DFT results

DFT-r2SCAN gives CeGa2Al2 (space group I4/mmm) an electric field gradient Vzz at Ga of 3.11 ×10²¹ V/m², a η of the EFG at Ga of 0.15, an abs(CQ) for Ga of 12.9 MHz, a highest zero-field quadrupole resonance frequency of the Ga nuclei of 6.46 MHz, an electric field gradient Vzz at Al of -1.23 ×10²¹ V/m² and a η of the EFG at Al of 0.02. r2SCAN+rVV10 shifted to the HSE06 gap gives Sr3CaPo4 (space group No. 65) a long-wavelength refractive index of 2.51, an ε∞ of 6.31, an index of refraction at 589 nm of 2.76, a Δn (long-wavelength limit) of 0.001, a birefringence at 589 nm of 0.002 and a direct absorption edge (α = 1 μm⁻¹) of 2.68 eV. DFT-r2SCAN predicts that MnPd7As2 (space group No. 139) has a reflectivity at 450 nm of 54 %, a reflectivity at 550 nm of 55 %, a reflectivity at 633 nm of 59 % and a reflectivity at 650 nm of 59 %. DFT-r2SCAN predicts that ZnHfN2 (space group No. 122) has a position of the strongest Raman peak of 622 cm-1, a strongest Raman peak area as % of total spectral area of 40, a Raman scattering efficiency of the most intense mode of 380 ×10⁻⁹ per cm per sr, a summed Raman efficiency ΣS_i (all peaks) of 950 ×10⁻⁹ per cm per sr and an average electronic dielectric constant of 6.26. r2SCAN+rVV10 shifted to the HSE06 gap predicts that AgAsSe3F6 (space group C2/m) has a direct absorption edge (α = 1 μm⁻¹) of 2.98 eV, a calculated absorption onset relative to the band gap of 0.23 eV, a direct absorption edge (α = 10 μm⁻¹) of 3.32 eV, a direct absorption coefficient at 589 nm of 0.00 per μm and an ideal solar conversion efficiency of a 0.5 micron thick PV cell without phonon-assisted absorption of 4.6 %. DFT-r2SCAN gives CaMg(TeO3)2 (space group No. 15) a hole effective mass at 18° from [10−1] of 1.4 m_0, a hole eff. mass (b direction) of 2.6 m_0 and a hole effective mass at 5° from [101] of 3.8 m_0. DFT-PBEsol predicts that FrAu2CuSe2 (space group No. 12) (+2% uniaxial strain parallel to [010]) has a lowest Γ-point phonon frequency excluding acoustic modes (imaginary reported as negative) of 34.19 cm-1. DFT-r2SCAN predicts that FeRuIr2 (space group I4/mmm) has an electric field gradient Vzz at Fe of -0.58 ×10²¹ V/m².